First-principles data

r2SCAN meta-GGA gives orthorhombic AlAgLa2 (space group Pmm2) a volume of the conventional unit cell of 106.7 Å³ and a number of atoms in the cell of 4.
HSE12s gives monoclinic PdHf (space group P2_1/m) a conventional cell volume (Z = 2) of 74.30 Å³.
rev-vdW-DF2 gives monoclinic Ti2SSe2Te (space group Pm) a cell volume of 134.4 Å³, a number of atoms in the cell of 6 and a volume per atom of 22.39 Å³.
DFT (PBEsol) gives rhombohedral NiFeLa2O6 (space group R-3) a volume of the conventional unit cell (hexagonal axes, 30 atoms) of 334.8 Å³ and a volume per atom of 11.16 Å³.
DFT (PBEsol) predicts that VW3CN3 (space group P3m1) has a unit cell volume (Z = 1) of 77.99 Å³ and a volume per atom of 9.748 Å³.
r2SCAN meta-GGA predicts that ScGaO3 (space group P63cm) has a unit cell volume (30 atoms) of 326.1 Å³ and a volume per atom of 10.87 Å³.
EAM (force field) predicts that Ta5Mo4Pt (space group P4/mmm) has a unit cell volume of 168.7 Å³ and a number of atoms in the cell of 10.
r2SCAN meta-GGA predicts that tetragonal In2Ca5As (space group I4/mcm) has a cell volume (32 atoms) of 968.3 Å³.